Compound & Symmetry & Functional & Result \\
\hline
Fe3Ca3As5P & P-1, no. 2 & DFT (r2SCAN) & unit cell volume (Z = 2) 474.0 Å³; volume per atom 19.75 Å³ \\
Ni-Rh compound Ni3Rh13 & Amm2, no. 38 & DFT (r2SCAN) & unit cell volume 428.2 Å³; number of atoms in the cell 32 \\
TiW2NbC2 (titanium tungsten niobium carbide) & Pm, no. 6 & hybrid DFT (HSE06) & unit cell volume (Z = 1) 76.23 Å³ \\
ScIn3O6 & Pmn21 & DFT (r2SCAN) & unit cell volume (20 atoms) 229.1 Å³ \\
cubic perovskite ZrCaO3 & - & DFT (LDA) & unit cell volume 67.06 Å³; number of atoms in the cell 5 \\
Pt2WMoNbSi6 & Cm, no. 8 & PET-OMAD-S (machine-learned potential) & unit cell volume 314.2 Å³; number of formula units Z 2; volume per atom 14.28 Å³ \\
ReMn2B & Cmcm & DFT (r2SCAN) & unit cell volume (Z = 4) 175.4 Å³ \\
LaY3N4 (lanthanum yttrium nitride) & Pm-3m, no. 221 & PET-OMat-S (machine-learned potential) & unit cell volume (Z = 1) 126.4 Å³ \\
W4Si3Ge & C2/m, no. 12 & DFT (r2SCAN) & unit cell volume 238.2 Å³; number of formula units Z 2 \\
Cs5P5Se12 & P-4 & DFT-PBEsol & unit cell volume (44 atoms) 1439 Å³; volume per atom 32.70 Å³ \\
HfZrMo2N4 & P2/m & DFT-PBEsol & unit cell volume 86.20 Å³; number of formula units Z 1 \\
CaNiPd3O8 (calcium nickel palladium oxide) & R-3m, no. 166 & r²SCAN+U & unit cell volume (hexagonal axes) 523.0 Å³; number of formula units Z 3 \\
Hf5IrSb2 (hafnium iridium antimonide) & I4/mcm, no. 140 & DFT (r2SCAN) & unit cell volume 668.8 Å³; number of atoms in the cell 32 \\
KAlF4 (potassium aluminum fluoride) & Cmmm, no. 65 & DFT-PBEsol & unit cell volume (Z = 2) 174.3 Å³ \\
rock-salt TiC & Fm-3m & DFT-PBE & unit cell volume 81.30 Å³; number of atoms in the cell 8 \\
Fe-Mn-Ni compound FeMnNi & P3m1, no. 156 & DFT-PBEsol & unit cell volume 30.52 Å³; number of atoms in the cell 3; volume per atom 10.17 Å³ \\